Calculated properties

| Compound | Symmetry | Method | Elastic constant C44 [GPa] | Poisson's ratio (Hill average) | Vickers hardness (empirical estimate) [GPa] | Longitudinal speed of sound in a polycrystal [km/s] | Transverse speed of sound in a polycrystal [km/s] | Elastic Debye temperature [K] |
|---|---|---|---|---|---|---|---|---|
| Ga4PAs2Sb | P-4m2 | GFN1-xTB (tight binding) | 33.88 | 0.304 | 4.072 | 4.439 | 2.355 | 268.6 |